Simulation summary

Calculations on As1 Bi3 Te6 in #160 with r2SCAN+rVV10 (remark: without LO-TO splitting) yield a top optical phonon of 174 cm-1.